Computed values

| crystal | space group | method | remark | formation enthalpy [eV atom⁻¹] | expt. |
|---|---|---|---|---|---|
| TaSn<sub>2</sub>S<sub>6</sub> | R-3 | HSE06+D3(BJ) | - | -0.76 | - |
| Si<sub>3</sub>Te<sub>2</sub>Se | P-3m1 | r2SCAN+rVV10 | - | 0.22 | - |
| KNaSi<sub>2</sub>O<sub>5</sub> | P2<sub>1</sub>/c | r²SCAN | - | -2.74 | - |
| Na2UO4 | P4/mmm | r2SCAN+rVV10 | - | -2.73 | Na2UO4 (β): formation enthalpy -450.2 kcal/mol, or -2.789 eV/atom (298 K) |
| pyrophanite (manganese metatitanate) | - | RPBE | - | -2.29 | formation enthalpy -1360.1 kJ/mol (pyrophanite, 298.15 K) |
| K<sub>2</sub>LiHoCl<sub>6</sub> | P2<sub>1</sub>/c | r2SCAN+rVV10 | - | -2.47 | - |
| Fe5Al2Ge | P4/nmm | r²SCAN | - | -0.06 | - |
| La<sub>2</sub>Rh<sub>6</sub>GeB | Pmmn | r²SCAN | - | -0.67 | - |
| YSc<sub>2</sub>Al<sub>6</sub> | P6/mmm | MACE-MPA-0 (machine-learned potential) | - | -0.46 | - |
| Rb<sub>2</sub>LiAsF<sub>6</sub> | Fm-3m | HSE | doubtful: it includes the strain energy of another functional's geometry | -2.57 | - |
| Ag<sub>3</sub>In<sub>2</sub>GaO<sub>6</sub> | C2/m | HSE | - | -1.13 | - |
| Ag<sub>2</sub>Zn<sub>2</sub>O<sub>5</sub> | P2/c | r²SCAN | - | -0.71 | - |
| RbAmSe<sub>4</sub> | P4/nbm | r2SCAN+rVV10 | - | -1.21 | - |
| MgCr(CO<sub>3</sub>)<sub>2</sub> | P2<sub>1</sub>/c | r2SCAN+U+rVV10 | - | -1.99 | - |
| Na3HI2 | C2/c | r2SCAN+rVV10 | - | -1.05 | - |
| Mg<sub>3</sub>Co<sub>9</sub>Si<sub>16</sub>O<sub>39</sub>(CN)F<sub>9</sub> | P1 | r2SCAN+U+rVV10 | - | -2.67 | - |
| Hf<sub>2</sub>IrAg | P4/mmm | r²SCAN | - | -0.45 | - |
| Sc<sub>2</sub>Hf<sub>5</sub>N<sub>7</sub> | I4/mmm | r²SCAN | - | -2.03 | - |
| SrZnAl3 | I-4m2 | r²SCAN | - | -0.27 | - |
| SrNbO<sub>3</sub> | Pnma | r²SCAN | - | -3.10 | - |
| Pu<sub>2</sub>BrF<sub>4</sub> | R-3m | r2SCAN+U | - | -3.65 | - |
| Ag<sub>8</sub>Pd | P-3m1 | SevenNet-l3i5 (machine-learned potential) | - | 0.00 | - |
| Cd5Hg3S8 | P3m1 | r²SCAN | - | -0.60 | - |
| Zr<sub>3</sub>Fe<sub>3</sub>Ga<sub>2</sub>Si | P-62m | r²SCAN | - | -0.48 | - |
| LaScCu2O2Te2 | P4mm, No. 99 | r²SCAN | - | -1.92 | - |
| ordered AgGe<sub>0.5</sub>Si<sub>0.5</sub>Te<sub>2</sub> | Fmm2 | GGA-PBEsol | - | 0.02 | - |
| Zr2PtNi3Si4 | P-4m2 | GGA-PBEsol | - | -0.92 | - |
| ordered Mg<sub>0.5</sub>Zn<sub>0.5</sub>CN<sub>2</sub> | I-42d | r2SCAN+rVV10 | - | -0.41 | - |
| ZrHfNbN<sub>3</sub> | P3m1 | optB88-vdW | doubtful: it includes the strain energy of another functional's geometry | -1.74 | - |
| NaNdSe2 | R-3m | SevenNet-l3i5 (machine-learned potential) | - | -1.69 | - |
| NbMoSi | P-62m | PET-OMAD-S (machine-learned potential) | - | -0.60 | - |
| Cu3Ag3O2 | P1 | HSE | - | -0.07 | - |